Crystal & Symmetry & Functional & Result \\
\hline
Ni$_7$Pt$_5$ & P2, #3 & r2SCAN & shear modulus 85.3 GPa; elastic modulus (E) 226 GPa; Poisson's ratio ν 0.33; mass density 14.9 g/cm³; bulk modulus 217 GPa; universal elastic anisotropy index 0.76 \\
tetragonal dimanganese boride(310) slab & I4/mcm, #140 & r2SCAN & surface energy γ 2.57 J m-2 \\